Computed values

crystal; space group; method; result
Mg2GeSiAs4; I-4; MACE-MPA-0+D3(BJ) (machine-learned potential); "unit cell volume 381.7 Å³; number of atoms in the cell 16"
ordered Zr0.5Ti0.5H; Pmmm, no. 47; SevenNet-0 (machine-learned potential); "unit cell volume 45.77 Å³; number of atoms in the cell 4"
TaNbCTe2; P3m1, no. 156; r2SCAN+rVV10; "unit-cell volume 98.95 Å³; number of formula units Z 1"
Sc3InGaN5; R3m, no. 160; MS1; "cell volume V (hexagonal axes) 341.7 Å³; number of formula units Z 3"
NaTi2(P2O7)2; P1, no. 1; r2SCAN+U; unit cell volume (Z = 1) 264.4 Å³
MgThSe3; Cmcm, no. 63; r2SCAN; "volume of the unit cell 490.4 Å³; number of atoms in the cell 20"
LiGaNb2Se4Cl3; R3, no. 146; optB86b-vdW; "conventional cell volume (hexagonal axes, 66 atoms) 1579 Å³; volume per atom 23.92 Å³"
ScOCl; R-3m, no. 166; r2SCAN; "volume of the conventional unit cell (hexagonal axes) 303.3 Å³; number of formula units Z 6; volume per atom 16.85 Å³"